a-S43Ge38Sb19
functional: r2SCAN with HSE06's shift
remark: a learned potential made the glass
refractive index at 1550 nm: 3.724

a-Se43As30Sb27
functional: r2SCAN with HSE06's shift
remark: a learned potential made the glass
refractive index at 1550 nm: 3.607

amorphous Ge36As20Se25Te19
functional: r2SCAN with HSE06's shift
remark: a learned potential made the glass
refractive index at 1550 nm: 3.864

a-Te77Si23
functional: r2SCAN with HSE06's shift
remark: a learned potential made the glass
refractive index at 1550 nm: 3.307

a-S67Ge23Si10
functional: r2SCAN with HSE06's shift
remark: a learned potential made the glass
refractive index at 1550 nm: 1.979

a-Se93Ge7
functional: r2SCAN with HSE06's shift
remark: a learned potential made the glass
refractive index at 1550 nm: 2.561